First-principles data

Task: estimate the r2SCAN+SOC result for mobile electrons in Ga2MgN4Si in I-42m.
Answer: thermoelectric power (TEP) at 900 K with doping of 1e+18 per cubic centimetre -475 μV K⁻¹, thermoelectric power (TEP) at 900 K with doping of 1e+19 per cubic centimetre -281 μV K⁻¹ and thermoelectric power (TEP) at 900 K with doping of 1e+20 per cubic centimetre -115 μV K⁻¹

Task: estimate the r²SCAN result for Hf2N3S3Ti4 in C2/c.
Answer: principal EFG component V_zz at the Hf site 2.14 ×10²¹ V/m², η_Q(Hf) 0.39, abs(C_Q) for Hf 174 MHz and max. NQR freq. (Hf) 36.7 MHz

Task: estimate the mBEEF result for distrontium stannate (Sr2SnO4) in Cmce ((100) in-plane biaxial strain of -3%, no out-of-plane cell relaxation).
Answer: strain energy 29.01 meV atom⁻¹ and mean biaxial stress (tension positive) -10.52 GPa

Task: estimate the PBEsol result for Cd3MgS6Zn2 in P3m1 (-1% equibiaxial strain in (11-20)).
Answer: cell volume per atom 22 A^3/atom

Q: What does r²SCAN give for NiGa2ZrN4 in Pmmm?
A: The enthalpy of formation is -0.7 eV per atom.

Q: What does PBEsol give for Na4TeO5 in I4?
A: The average electron effective mass is 0.47 m₀.

Q: What does r2SCAN+rVV10 give for LaBiSe3 in Cmcm?
A: The enthalpy of formation is -1.4 eV per atom.

Q: What does r2SCAN+rVV10 give for BaCl8In2Th in Pmmm?
A: The hull distance is 62 meV atom⁻¹, the E_coh is 4.15 eV per atom, the mass density is 4.01 g/cm3 and the E_form (SOC) is -2.119 eV per atom.

Q: What does PBEsol give for Fe4Ni in C2/m?
A: The shear modulus is 140 GPa and the Young's modulus (Y) is 345 GPa.

Q: What does r²SCAN give for AgCd3F12Rb4 in Im-3m?
A: The nearest-neighbour bond length d(Ag–F) is 2.20 Å, the nearest-neighbour bond length d(Cd–F) is 2.21 Å and the nearest-neighbour bond length d(Rb–F) is 3.12 Å.

Task: estimate the r2SCAN+rVV10 with HSE06 band edges result for interstitial Ni in O1-NiO2 in P-3m1.
Answer: unpaired-electron count n_unp at a net charge of +2 2

Task: estimate the r²SCAN result for Au/Ir.
Answer: interface energy 1.03 J m⁻² and W_sep 2.36 J m⁻²